Computed values

When ZrHf2N2 [R-3m] is calculated with r2SCAN meta-GGA, the orientation-averaged linear CTE (100 K) is 3.1 ppm/°C, the orientation-averaged linear CTE (200 K) is 5.3 ppm/°C, the orientation-averaged linear CTE (300 K) is 6.3 ppm/°C, the orientation-averaged linear CTE (400 K) is 6.8 ppm/°C, the orientation-averaged linear CTE (500 K) is 7.1 ppm/°C and the orientation-averaged linear CTE (700 K) is 7.4 ppm/°C.
We ran r²SCAN+rVV10 on AlHgSiAs3 [C222] and found that its modulus of rigidity (G) is 36 GPa and its modulus of elasticity is 93 GPa.
When In2Au2Ni3 [R-3m] is calculated with r2SCAN meta-GGA, the bandwidth of hyperbolic dispersion is 0.00 eV and the interband ε_2 averaged over 800–2500 nm is 25.
We ran r²SCAN+U on Cu3Mn(PO4)4 [Pm] and found that its NN P–O separation is 1.50 Å, its NN Cu–O separation is 1.86 Å and its NN Mn–O separation is 1.87 Å.
When the neutral yttrium vacancy (V_Y) in Sr6YAlB6O18 [R-3] (yttrium chemical potential at its upper limit) is calculated with r2SCAN meta-GGA, the unrelaxed formation energy E_f is 15.59 eV and the net moment change is 1 μB.
When the (101) surface of BaH(OH) [P4/nmm] is calculated with r2SCAN meta-GGA, the surface formation energy is 0.39 J m-2.
We ran an independent-particle absorption spectrum (r²SCAN+rVV10, shifted to HSE06's gap) on ZnHgMg2S4 [I-42m] and found that its calculated blueshift of the optical absorption onset from the electronic band gap is 0.03 eV, its refractive-index anisotropy at 589 nm is 0.059 and its refractive index n (λ = 589 nm) is 2.36.
When Al3Au2CuZr3 [P-62m] is calculated with r2SCAN meta-GGA, the E_f is -0.61 eV/atom.